Simulation summary

r2SCAN run on Al₆P₅As (P4̄m2) finished: cell volume (Z = 1) = 250.3 Å³
rev-vdW-DF2 run on FeB-type LaSi (Pnma) finished: cell volume (Z = 4) = 202.4 Å³, volume per atom = 25.30 Å³
r2SCAN run on Re₂WN (P6̄m2) finished: cell volume = 100.0 Å³, number of atoms in the cell = 8
r2SCAN run on PtHfSi (F4̄3m) finished: cell volume (12 atoms) = 222.8 Å³
r2SCAN run on SnAg₂SrO₄ (P1̄) finished: cell volume = 1150 Å³, number of atoms in the cell = 80
r2SCAN+rVV10 run on PtCaP (Pmc2₁) finished: cell volume (Z = 4) = 234.1 Å³
r2SCAN+D3(BJ) run on GeSbSe3 (R-3) finished: cell volume (hexagonal axes, Z = 6) = 804.0 Å³
r2SCANh run on NaCaMnV₂P₃O₁₂ (C2/c) finished: cell volume (Z = 4) = 904.8 Å³
OFR2 run on SnAgAs (C2) finished: cell volume (12 atoms) = 291.1 Å³
PBE+U run on VCsO₂ (Pnma) finished: cell volume = 319.2 Å³, number of formula units Z = 4
MACE-MPA-0 (machine-learned potential) run on PtRhCr₂ (Cmmm) (remark: not the ground state) finished: cell volume = 110.4 Å³, number of formula units Z = 2, volume per atom = 13.80 Å³
PBEsol run on YSc4Al2N7 (Cm) finished: cell volume (Z = 2) = 306.6 Å³, volume per atom = 10.95 Å³
r2SCAN run on Y3Si5ON9 (Pbcm) finished: cell volume (Z = 4) = 856.8 Å³, volume per atom = 11.90 Å³
r2SCAN run on V3RhN (Pm-3m) finished: cell volume (5 atoms) = 59.35 Å³
r2SCAN run on Ta2O5 (Cmmm) finished: cell volume (Z = 2) = 194.0 Å³
MACE-MPA-0+D3(BJ) (machine-learned potential) run on NaBa2SbO (P4/mmm) finished: cell volume (5 atoms) = 141.3 Å³